DFT results

crystal, symmetry, case, method, remark, result
dimanganese trioxide, #204, -, DFT-r2SCAN, -, energy relative to the most stable decomposition products 61 meV per atom; N(EF) 0.13 per eV per atom
UCoC2, #38, no spin, DFT-r2SCAN, -, heat of formation -0.01 eV per atom
SrCaPBr, P4/mmm, "(110) surface, 9.2 Å film", revPBE+D3, doubtful: it includes the strain energy of another functional's geometry, surface energy per unit area 0.45 J/m2
NaCl-type scandium monoantimonide, -, -, DFT-PBEsol, "doubtful: differences from other cells or methods may come from unequal k-meshes, smearings or other settings", average linear thermal expansion coefficient at 300 K 11.61 ×10⁻⁶ K⁻¹; heat-capacity-weighted average of the mode Grüneisen parameters at 300 K 1.548
ordered Ta0.5Nb0.5Mo, #225, -, MACE-MPA-0 (machine-learned potential), -, lowest zone-center optical phonon frequency (negative if imaginary) 175.0 cm^-1
Ba3Ir(CN)3, R-3c, -, DFT-r2SCAN, -, atomic volume 21.7 Å3/atom
Rb2Tl2Al3F13, #10, -, r²SCAN+rVV10, -, heat of formation -3.37 eV per atom
sodium tetrachlorozincate, #227, -, r²SCAN+rVV10, -, atomic volume 22.8 Å3/atom
ZrPt, Cmcm, interstitial H, DFT-r2SCAN, -, interstitial hydrogen binding energy 0.01 eV; excess volume of the cell with one added H atom over the pristine cell 0.1 Å3; ΔM_tot of the cell on adding one H atom 0.00 μB
Ta2VN3, #189, -, DFT-r2SCAN, -, atomic volume 10.8 Å3/atom
LaNiCu4, #65, -, DFT-r2SCAN, -, atomic volume 15.1 Å3/atom
Sm2OSeF2, #176, -, DFT-r2SCAN, -, "r2SCAN-BTE phonon thermal conductivity at 300 K, maximised over all directions 6.39 W/m-K; phonon MFP at 50% of cumulative κL at 300 K from the Boltzmann transport equation with r2SCAN 26.2 nm; isotopically pure average lattice thermal conductivity at 300 K (r2SCAN, BTE) 3.61 W/m-K; four-phonon (4ph) share of scattering among the phonons responsible for heat transport at 300 K from the Peierls–Boltzmann equation in r2SCAN 4 %"
HfTaAl3C4, P-6m2, -, DFT-PBE, -, net magnetic moment μ 0.00 μ_B/atom
CaFeSiO5, #15, -, DFT-r2SCAN, -, computed band-gap energy 0.25 eV
NbRuGe, #46, -, DFT-r2SCAN, -, atomic volume 15.3 Å3/atom
TiPtSn, #216, on the lattice of TiPtGe, GW (G0W0@PBE), -, computed band-gap energy 1.25 eV
CsAu2As, #141, -, DFT-r2SCAN, -, atomic volume 35.5 Å3/atom
Zn5SSe3Te, Imm2, "(010) surface, 4.0 Å film", DFT-PBE, -, computed band-gap energy 2.44 eV
LaDyAl4, #216, -, DFT-PBEsol, -, ω_log 15.5 meV; intrinsic London penetration depth 76 nm; clean-limit coherence length 22 nm; superconducting gap anisotropy on the Fermi surface 14 %; λ⟨ω²⟩ 374 meV²
B4PAsSb2, I-42m, -, MS2, -, heat of formation 0.09 eV per atom
LiMg2Sn, Fm-3m, -, DFT-r2SCAN, -, ρ_calc 3.39 g/cm3; energy relative to the most stable decomposition products 143 meV per atom; atomisation energy per atom 2.22 eV per atom; N(EF) 0.47 per eV per atom
MnFe3As4, #11, -, DFT-r2SCAN, -, ρ_calc 7.37 g/cm3; energy relative to the most stable decomposition products 41 meV per atom; atomisation energy per atom 3.74 eV per atom; N(EF) 0.43 per eV per atom
Ca2FeTiO6, #14, -, r²SCAN+U, -, ρ_calc 4.23 g/cm3; energy relative to the most stable decomposition products 36 meV per atom; N(EF) 0.18 per eV per atom
Hf2(CN2)N2, #71, -, DFT-r2SCAN, -, G 36 GPa; tensile modulus 101 GPa